Computed values

monoclinic As2O7V (space group P21, monoclinic)
functional: r²SCAN+U
elastic shear modulus: 31.7 GPa
Young's modulus E: 79.9 GPa
Poisson ratio: 0.26
ρ: 3.78 g/cm^3
B: 44.5 GPa
universal anisotropic index: 2.7

tetragonal Cd2SnTb (space group P4/mmm, tetragonal)
functional: r²SCAN+rVV10
elastic shear modulus: 43 GPa
Young's modulus E: 106 GPa

rhombohedral Cu3Mn3S8 (space group R-3m, rhombohedral)
functional: r2SCAN
elastic shear modulus: 34 GPa
Young's modulus E: 90 GPa

tetragonal AgTe4V2 (space group I41/amd, tetragonal)
functional: r²SCAN+rVV10
elastic shear modulus: 10.7 GPa
Young's modulus E: 30.3 GPa
Poisson ratio: 0.41
ρ: 6.37 g/cm^3
B: 57.0 GPa
universal anisotropic index: 1.6

ZrRh4Zn2Si (space group P4/mmm)
functional: r2SCAN
elastic shear modulus: 82.2 GPa
Young's modulus E: 218 GPa
Poisson ratio: 0.33
ρ: 9.79 g/cm^3
B: 209 GPa
universal anisotropic index: 0.47

monoclinic BaPd2Se4 (space group P21/m, monoclinic)
functional: r²SCAN+rVV10
elastic shear modulus: 17.7 GPa
Young's modulus E: 47.0 GPa
Poisson ratio: 0.33
ρ: 6.32 g/cm^3
B: 44.8 GPa
universal anisotropic index: 0.89

orthorhombic Ni5RhZn6 (space group Cmmm, orthorhombic)
functional: r2SCAN
elastic shear modulus: 45.7 GPa
Young's modulus E: 126 GPa
Poisson ratio: 0.38
ρ: 9.19 g/cm^3
B: 173 GPa
universal anisotropic index: 23

Mn2FeB2 (space group Pmmn)
functional: r2SCAN
elastic shear modulus: 152 GPa
Young's modulus E: 369 GPa